compound & symmetry & method & unit cell volume [Å³] & number of formula units Z & volume per atom [Å³] \\
\hline
Sr$_3$GeI$_2$ & No. 12 & DFT-r2SCAN & 933.4 & 4 & 38.89 \\